DFT results

We ran DFT (PBEsol) on AlLiRb$_2$F$_6$ (Fm$\bar{3}$m) and found that its crystallographic density D$_x$ is 4.03 g cm⁻³.
We ran DFT (r2SCAN) on Nb$_3$AcK$_2$O$_9$ (P4/mmm) and found that its lowest principal resistivity ρ$_{min}$ at 300 K (phonon scattering only) is 25.91 uOhm cm, its resistivity anisotropy ρ$_{max}$/ρ$_{min}$ is 4.15, its phonon-limited resistivity at 77 K from the Ziman formula (r2SCAN) is 2.63 uOhm cm, its temperature coefficient of the phonon-limited resistivity at 300 K in r2SCAN is 0.451 % per K, its electron transport lifetime τ$_{tr}$ at 300 K (Drude model, r2SCAN) is 13.5 fs and its plasma energy ħω_p (r2SCAN) is 3.23 eV.
When SnInCsCl$_6$ (Pna2$_1$) is calculated with a fit to the RPA's screening (on r²SCAN's bands), the inverse screening length is 1.18 Å⁻¹.
We ran DFT (r2SCAN) on InPb$_2$AgS$_4$ (C2/m) and found that its crystallographic density D$_x$ is 6.78 g cm⁻³, its energy above the convex hull of competing phases is 49 meV/atom and its cohesion energy is 3.41 eV/atom.
We ran r²SCAN+rVV10 on HgIBr (P212121) and found that its crystallographic density D$_x$ is 6.36 g cm⁻³, its energy above the convex hull of competing phases is 9 meV/atom and its cohesion energy is 1.65 eV/atom.
We ran PBE0@PBE on GaBPSb (P3m1) (+1.5% biaxial strain parallel to (0001)) and found that its computed band gap E$_g$ is 1.89 eV.
When NiFeB$_2$ (Pmn2$_1$) is calculated with DFT (PBEsol), the electronic DOS in a window of about ±0.4 eV centered on the Fermi energy is 0.491 states/eV per atom.
When Li2SiS3 (Cmc21) is calculated with DFT (r2SCAN), the static relative permittivity is 6.7.
When AuSiP (P6$_3$mc) is calculated with hybrid DFT (HSE06), the computed band gap E$_g$ is 1.35 eV.
We ran DFT (PBEsol) on GaBa$_2$SiC$_6$ (P$\bar{6}$m2) (wavelength: 800, thickness: 10) and found that its minimum principal-axis plasma energy ħω_p,min is 1.82 eV, its reflectance (800 nm) is 50 %, its −ε$_1$/ε$_2$ at 800 nm is 0.22, its L* is 69, its red–green coordinate a* is 0.00 and its b* component in CIE L*a*b* color space is -4.
When AgNaCl$_2$ (P4/mmm) is calculated with DFT (LDA), the VRH shear modulus G is 14.90 GPa, the Hill Young's modulus E$_H$ is 40.70 GPa, the maximum zone-centre phonon frequency ω$_{max}$ of the modelled cell is 234.3 cm^-1, the isotropic Poisson ratio (VRH) is 0.366, the polycrystalline P-wave velocity is 4.064 km s⁻¹ and the polycrystalline shear wave velocity is 1.869 km s⁻¹.
When Cs$_3$As$_2$Cl$_9$ (P$\bar{3}$m1) is calculated with r²SCAN+rVV10, the crystallographic density D$_x$ is 3.49 g cm⁻³, the energy above the convex hull of competing phases is -53 meV/atom and the cohesion energy is 3.05 eV/atom.
When PdTlRb$_2$Cl$_5$ (Cmcm) is calculated with DFT (r2SCAN), the crystallographic density D$_x$ is 4.26 g cm⁻³, the energy above the convex hull of competing phases is 65 meV/atom and the cohesion energy is 3.04 eV/atom.
We ran r²SCAN+rVV10 on MgGaSbTe (R3m) and found that its volume per atom is 30.8 Å3/atom.
We ran r²SCAN with spin-orbit coupling on RePb$_2$O$_4$F$_3$ (Cc) and found that its spin splitting at the top of the valence band with the r2SCAN meta-GGA is 0.000 meV, its conduction-band-edge spin splitting calculated with r²SCAN is 129 meV and its valence-band-edge valley splitting calculated with r²SCAN is 0.000 meV.
We ran DFT (r2SCAN) on SnPtMg (R$\bar{3}$m) and found that its volume per atom is 20.9 Å3/atom.